Calculated properties

Task: estimate the r2SCAN+rVV10 result for filled skutterudite CeFe4P12 [Im-3].
Answer: spin moment of Ce 0.00 μB

Task: estimate the r2SCAN+U result for Cs2LiNpI6 [R-3m].
Answer: mean Bader charge (Cs) 0.87 e, mean Bader charge (Li) 0.91 e, mean Bader charge (Np) 1.82 e and mean Bader charge (I) -0.75 e

Task: estimate the r2SCAN and PBEsol+U result for orthorhombic nickel diselenide.
Answer: static dielectric constant 19.2

Q: What does r2SCAN+rVV10 give for BiAlSe [P2_1/m, no. 11]?
A: The hole mass (along b) is 0.074 m_e, the hole mass (at 11° from [10−1]) is 2.3 m_e and the hole mass (at 22° from [101]) is 6.2 m_e.

Q: What does r2SCAN give for Ba2NF [R-3m, no. 166] (at 8 GPa) (remark: doubtful)?
A: The mean electronic relative permittivity is 5.139 and the long-wavelength refractive index (mean over directions) is 2.267.

Task: estimate the r2SCAN+rVV10 result for La5RhTe4 [C2/m, no. 12].
Answer: formation energy -1.60 eV per atom

Task: estimate the r2SCAN result for Ni6AlSi [P4/mmm].
Answer: log moment slope with log volume 1.23 and hydrostatic bulk modulus 220 GPa

Task: estimate the r2SCAN with HSE06 band edges result for a missing N atom (VN) in AlN (aluminum nitride) [P4_2/mnm, no. 136].
Answer: transition level below conduction band (0/-1) 0.48 eV

Task: estimate the EAM (force field) result for PdCu2Al [F-43m, no. 216].
Answer: elastic constant C11 90.72 GPa, elastic constant C12 114.4 GPa and elastic constant C44 56.21 GPa

Q: What does r2SCAN+rVV10 give for Ba6Hf3O10(O2)2 [C2/m, no. 12]?
A: The density is 7.11 g/cm³ and the cohesive energy is 6.40 eV/atom.

Q: What does r2SCAN give for Sr3CaO12 [C2] (+5.4% shear strain between [010] and [001])?
A: The hole mass (harmonic mean over directions) is 2.299 m_e, the energy relative to the unstrained cell is 2.304 meV/atom and the shear stress is 0.998 GPa.

Task: estimate the r2SCAN+rVV10 result for C8H6S2 [P2_1/c, no. 14].
Answer: nearest neighbours (C–H) 1.08 Å, nearest neighbours (C–C) 1.37 Å and nearest neighbours (C–S) 1.71 Å